{"formula": "bilayer with ZrNCl on top of GaS", "xc": "r2SCAN+rVV10", "interlayer binding energy per unit area [meV/Å²]": 12.6, "d_int [angstrom]": 3.38, "dipole-induced potential step at the interface [eV]": -0.0472}
{"formula": "bilayer with MoSSe on top of WSi₂N₄", "xc": "r2SCAN+rVV10", "interlayer binding energy per unit area [meV/Å²]": 19.16, "d_int [angstrom]": 3.40, "dipole-induced potential step at the interface [eV]": 0.146}
{"formula": "bilayer with WTe₂ on top of Mo₀.₂₅W₀.₇₅Se₂", "xc": "r2SCAN+rVV10", "interlayer binding energy per unit area [meV/Å²]": 17.4, "d_int [angstrom]": 3.74, "dipole-induced potential step at the interface [eV]": -0.0324}
{"formula": "bilayer with MoS₂ on top of MgAl₂S₄", "xc": "r2SCAN+rVV10", "interlayer binding energy per unit area [meV/Å²]": 14.76, "d_int [angstrom]": 3.454, "dipole-induced potential step at the interface [eV]": 0.111}
{"formula": "bilayer with MoO₃ on top of MoSe₂", "xc": "r2SCAN+rVV10", "remark": "unreliable, as it has next to no gap", "interlayer binding energy per unit area [meV/Å²]": 12.27}
{"formula": "bilayer with PbI₂ on top of BiOI", "xc": "r2SCAN+rVV10", "interlayer binding energy per unit area [meV/Å²]": 9.38, "d_int [angstrom]": 3.773}
{"formula": "arsenene on MgAl2Se4", "xc": "r2SCAN+rVV10", "interlayer binding energy per unit area [meV/Å²]": 10.97, "d_int [angstrom]": 3.892, "dipole-induced potential step at the interface [eV]": 0.066}